{"compound": "LaRuIn2", "space_group": "Cmcm", "method": "r2SCAN", "real part of the dielectric function at 633 nm": 7.0, "ε_2 at 633 nm": 20}
{"compound": "Au₃In₂Bi", "space_group": "Cmcm, #63", "method": "r2SCAN", "real part of the dielectric function at 633 nm": -22, "ε_2 at 633 nm": 20}
{"compound": "Hf₂Ir", "space_group": "Fd-3m, #227", "method": "r2SCAN", "real part of the dielectric function at 633 nm": 1.4, "ε_2 at 633 nm": 23}
{"compound": "LaYMg", "space_group": "I4mm, #107", "method": "r2SCAN", "real part of the dielectric function at 633 nm": -4.7, "ε_2 at 633 nm": 22}
{"compound": "Hf₃Cu₄Ge₄", "space_group": "Immm, #71", "method": "r2SCAN", "real part of the dielectric function at 633 nm": 10, "ε_2 at 633 nm": 17}
{"compound": "Cu₃TeS₂", "space_group": "C2/m, #12", "method": "r2SCAN", "real part of the dielectric function at 633 nm": -1.8, "ε_2 at 633 nm": 8.3}
{"compound": "Ba₂PtZn₃Ge₄", "space_group": "P-4m2, #115", "method": "r2SCAN", "real part of the dielectric function at 633 nm": 2.9, "ε_2 at 633 nm": 13}
{"compound": "NbMnNi₂", "space_group": "P4/mmm, #123", "method": "r2SCAN", "real part of the dielectric function at 633 nm": 10, "ε_2 at 633 nm": 37}